Computed values

| formula | space group | functional | remark | result |
|---|---|---|---|---|
| O24 Sr7 Tc8 | Pm-3m | r2SCAN | - | conventional cell volume (39 atoms) 487.1 Å³ |
| ErPdBi | F-43m | SCAN | - | conventional cell volume 285.8 Å³; number of formula units Z 4 |
| KBaTi2O6 | P4/mmm | LDA | - | conventional cell volume 120.4 Å³; number of atoms in the cell 10 |
| Mg5 Se4 Te1 | R3m | BEEF-vdW | - | conventional cell volume (hexagonal axes) 857.7 Å³; number of formula units Z 3; volume per atom 28.59 Å³ |
| Sc2 Te1 | P4/nmm | PET-MAD-S 1.6 (machine-learned potential) | - | conventional cell volume 157.9 Å³; number of atoms in the cell 6; volume per atom 26.32 Å³ |
| Co1 O8 S2 Sr1 | C2/m | PBEsol | - | conventional cell volume 309.7 Å³; number of formula units Z 2 |
| CdZnTe2 | P-4m2 | PBE+D4+SOC | - | conventional cell volume (4 atoms) 125.1 Å³; volume per atom 31.27 Å³ |
| C2HgN2O2 | Cmce | PET-OMat-S+D3(BJ) (machine-learned potential) | - | conventional cell volume (Z = 4) 448.4 Å³ |
| Hg2 V1 | I4/mmm | MACE-MPA-0 (machine-learned potential) | - | conventional cell volume (Z = 2) 118.1 Å³; volume per atom 19.68 Å³ |
| Ce1 Eu1 P2 | R-3m | r2SCAN+rVV10 | - | conventional cell volume (hexagonal axes, 12 atoms) 300.6 Å³; volume per atom 25.05 Å³ |
| Cu2 Ni1 Sn3 | R-3c | r2SCAN | - | conventional cell volume (hexagonal axes) 645.8 Å³; number of formula units Z 6 |
| NaCrO2(SO4) | P21/m | r2SCAN+U | - | conventional cell volume (Z = 2) 206.3 Å³ |
| Cl1 Cr1 F2 Rb1 | Cmcm | r2SCAN+U | - | conventional cell volume (20 atoms) 442.6 Å³; volume per atom 22.13 Å³ |
| ordered Zr0.75Ti0.25As | Pm-3m | r2SCAN | - | conventional cell volume (8 atoms) 158.9 Å³ |
| Mn1 S1 | P42/mnm | PET-OMat-S (machine-learned potential) | not the ground state | conventional cell volume (8 atoms) 189.1 Å³ |
| Ag1 In2 Ni1 | P-6m2 | HSE06 | - | conventional cell volume 73.96 Å³; number of atoms in the cell 4; volume per atom 18.49 Å³ |
| Sr2LaCoO5 | P4/nmm | r2SCAN+U | - | conventional cell volume 249.7 Å³; number of formula units Z 2 |
| Al2 As1 Ga1 Sb2 | P3m1 | r2SCAN | - | conventional cell volume (Z = 2) 325.3 Å³; volume per atom 27.11 Å³ |
| Ag8 As7 Ge1 Se16 | P-1 | r2SCANh | - | conventional cell volume (Z = 1) 707.5 Å³ |
| Mg2HfAl | P4/mmm | MACE-MPA-0 (machine-learned potential) | - | conventional cell volume (4 atoms) 79.60 Å³ |
| La1 Pt2 Sc1 Zn1 | I-4m2 | r2SCAN | - | conventional cell volume 208.4 Å³; number of formula units Z 2 |
| Al2TeSe | P63mc | r2SCAN+D3(BJ) | - | conventional cell volume (8 atoms) 224.1 Å³ |
| Ag1 Hf1 Pd6 | P4/mmm | r2SCAN | - | conventional cell volume 125.4 Å³; number of atoms in the cell 8; volume per atom 15.68 Å³ |
| As3 K1 Mg4 | R-3m | r2SCAN+rVV10 | - | conventional cell volume (hexagonal axes) 594.7 Å³; number of formula units Z 3 |
| Al2 Si1 | P4/nmm | r2SCAN | - | conventional cell volume 96.38 Å³; number of atoms in the cell 6 |
| Ag5 Al1 | P2/m | PET-MAD-S 1.6 (machine-learned potential) | - | conventional cell volume 101.9 Å³; number of atoms in the cell 6 |
| Si1 Sr1 | R-3m | r2SCAN+D3(BJ) | - | conventional cell volume (hexagonal axes, 12 atoms) 360.5 Å³ |
| Mo4C | Pmn21 | r2SCAN | - | conventional cell volume (80 atoms) 1098 Å³ |
| Mg2Cd4ZnTe7 | R3m | r2SCAN | - | conventional cell volume (hexagonal axes) 1422 Å³; number of formula units Z 3; volume per atom 33.86 Å³ |
| As1 Rh2 Th1 | Cmcm | r2SCAN+rVV10 | - | conventional cell volume (16 atoms) 302.9 Å³ |
| chalcopyrite CuGaTe2 | - | r2SCAN+rVV10 | - | conventional cell volume 430.4 Å³; number of formula units Z 4 |
| B4 C1 Cl6 O1 | R3m | rVV10 | - | conventional cell volume (hexagonal axes) 748.7 Å³; number of atoms in the cell 36 |